With r²SCAN, we obtain for orthorhombic Sn3IrLa (Pmn21, No. 31) a mean Bader effective charge Q_B of La of 1.50 e, a mean Bader effective charge Q_B of Ir of -1.44 e and a mean Bader effective charge Q_B of Sn of -0.02 e.
With r²SCAN, we obtain for tetragonal Ga5CoDy (P4/mmm, No. 123) a K_0 of 98 GPa.
With r²SCAN, we obtain for rhombohedral GeC (R-3m, No. 166) ((0001) in-plane biaxial strain of -1.5%, no out-of-plane cell relaxation) a strain energy per atom of 8.615 meV atom⁻¹ and a mean biaxial stress (tension positive) of -7.542 GPa.
Calculations on monoclinic C13H9BF2N2S (Cc, No. 9) with r²SCAN+rVV10 yield a b-axis electron effective mass of 3.1 m₀, an electron m* at 6° relative to the c axis of 3.2 m₀ and an effective mass of electrons at an angle of 6° to the normal of the (100) plane of 10 m₀.
With r²SCAN, we obtain for triclinic TiPN3 (P-1, No. 2) a mean Bader effective charge Q_B of Ti of 2.15 e, a mean Bader effective charge Q_B of P of 3.54 e and a mean Bader effective charge Q_B of N of -1.90 e.
With r²SCAN + spin-orbit coupling, we obtain for holes in RbYS2 (R-3m) a highest power factor normalised by the relaxation time at 300 K of 9.1 ×10¹⁰ W/(m K² s), a highest power factor normalised by the relaxation time at 600 K of 22 ×10¹⁰ W/(m K² s) and a highest power factor normalised by the relaxation time at 900 K of 43 ×10¹⁰ W/(m K² s).
Calculations on a substitutional La impurity at the Hg site in tetragonal HgLiCsTe2 (I-4m2, No. 119) (growth conditions giving the lowest defect formation energy) with r²SCAN+rVV10 with HSE06 band edges yield a formation energy in the +1 charge state with the Fermi level at the valence band maximum of 0.59 eV and a formation energy in the 0 charge state with the Fermi level at the valence band maximum of 2.08 eV.
With r²SCAN+rVV10, we obtain for monoclinic Ir2RuO7 (Cc, No. 9) a total magnetic moment per atom of 0.00 μB per atom.